Calculations on Cu6AgGa (P-6m2, no. 187) with r²SCAN yield an absorptive part of the interband relative permittivity at 3 eV of 7.8 and an absorptive part of the interband relative permittivity at 5 eV of 5.7.
Calculations on CaC (C2/m) with HSE06 yield a calculated energy band gap of 0.00 eV.
Calculations on C15 CaIr2 (Fd-3m, no. 227) with r²SCAN yield a net magnetic moment μ of 0.15 μ_B/atom.
With r²SCAN, we obtain for Cu2CdSiSeS3 (Cm) (at 300 K) a lattice thermal conductivity along the a axis within a single 100 nm grain of 1.9 W/(m·K), a lattice thermal conductivity along the b axis within a single 100 nm grain of 1.9 W/(m·K) and a grain-interior phonon thermal conductivity parallel to c at 100 nm grain size of 1.6 W/(m·K).
Calculations on RbNaTeO4 (P63) with HSE06 yield a calculated energy band gap of 4.64 eV.
Calculations on p-type carriers in KSnAs (P63mc, no. 186) with r2SCAN + spin-orbit coupling (remark: The undoped crystal's own electrons and holes change the coefficient by 10 μV/K or more up to 10¹⁸ per cm³ at 900 K, and the second set's often at heavier doping and lower temperature too. Those values hang on the gap, and on giving electrons and holes the same relaxation time. r2SCAN usually makes a gap too narrow. HSE06 gives these bands a gap of 0.87 eV) yield a thermoelectric power (TEP) at 900 K with doping of 1e+18 per cubic centimetre of 259 uV/K, a thermoelectric power (TEP) at 900 K with doping of 1e+19 per cubic centimetre of 388 uV/K and a thermoelectric power (TEP) at 900 K with doping of 1e+20 per cubic centimetre of 205 uV/K.
With r²SCAN, we obtain for cadmium metastannate (R3c, no. 161) a lowest zone-center optical phonon frequency (negative if imaginary) of 94.34 cm⁻¹, a κ_l,avg (300 K) of 7.456 W/(m·K), a lattice contribution to the thermal conductivity normal to the c axis at 300 K of 7.581 W/(m·K), a phonon thermal conductivity along the c-axis at 300 K of 7.206 W/(m·K) and an average κ_L at 300 K (isotopically pure) of 7.527 W/(m·K).
With r²SCAN, we obtain for NbPtCu (P-6m2, no. 187) a reflectance dip wavelength of 570 nm and a minimum reflectance of the dip of 47 %.
Calculations on Pr3Pt3Sb4 (I-43d, no. 220) with r²SCAN yield a volume-specific absorption cross-section σ_abs/V of a small sphere in H₂O (400–700 nm) of 9.6 μm²/μm³ and a volume-specific absorption cross-section σ_abs/V of a small sphere in H₂O (700–1350 nm) of 9.0 μm²/μm³.
With PBEsol, we obtain for Mn2InCr3Se8 (R-3m, no. 166) a K_0 of 69 GPa.
Calculations on ThS2Cl2 (C2/m, no. 12) with r2SCAN + spin-orbit coupling yield a valence-band spin splitting Δ_v of 0.00 meV, a coefficient α of the SOC-induced valence-band spin splitting of 0.00 eV Å, a conduction-band spin splitting Δ_c of 0.00 meV and a spin-splitting parameter α of the conduction band of 0.00 eV Å.
Calculations on Rb2CaThS4 (P2/m, no. 10) with r2SCAN+rVV10 yield a magnitude of C_Q(Th) of 1531 MHz and a highest-frequency Th NQR line of 423 MHz.
Calculations on IrBi2 (Pnnm) with r2SCAN+rVV10 yield a DOS(E_F) (with SOC) of 0.35 per eV per atom.
Calculations on YPd (Cmcm, no. 63) with HSE06 yield a calculated energy band gap of 0.00 eV.
Calculations on ThSe2Cl2 (C2/m) with r2SCAN + spin-orbit coupling yield a r²SCAN energy gap with spin-orbit interaction of 1.28 eV.
Calculations on AgMn2SbTe4 (I-42m) with SevenNet-l3i5 (machine-learned potential) (remark: not the ground state) yield a K_0 of 32 GPa.
Calculations on CaBi2Cu2O4Te2 (I4/mmm, no. 139) with r2SCAN+rVV10 yield a ρλ product along the least favorable axis of 111 ×10⁻¹⁶ Ω m².
With r²SCAN, we obtain for gallium vanadate (C2/m, no. 12) a formation energy with respect to competing phases of 30 meV per atom.
Calculations on K2Hg3Si2S8 (C2) with r2SCAN+rVV10 yield an energy offset between the first and second valence bands of 0.36 eV.
With HSE06, we obtain for Y3BiS6 (P21/m) an average volume per atom of 23.9 Å³/atom.
With HSE06, we obtain for a pair made of a vacant La site and a Sr atom occupying a La lattice site in A-type lanthana a magnetic moment (q = -4) of 0 μ_B.
With r²SCAN, we obtain for V6Mn5Ru (Immm, no. 71) a plasma energy of 3.89 eV, a r.m.s. Fermi speed of 4.06 ×10⁵ m/s, a product of electrical resistivity ρ and carrier mean free path λ of 14.7 ×10⁻¹⁶ Ω m², a minimum unscreened plasma frequency of 3.61 eV, an ω_p,max of 4.05 eV and a ρλ product along the best axis of 13.7 ×10⁻¹⁶ Ω m².
Calculations on Pd2Se3 (R-3m) with rev-vdW-DF2 yield an average volume per atom of 19.6 Å³/atom.
Calculations on Zn2Ga3Al2 (Immm, no. 71) with r²SCAN yield an Al 3p orbital occupancy per atom of 2.1 and a centroid of the occupied Al 3p PDOS (E_F = 0) of -4.40 eV.